Compound, Symmetry, Theory, Volume [Å3/atom]
rhombohedral NaSnP, R-3m, r2SCAN+rVV10, 23.6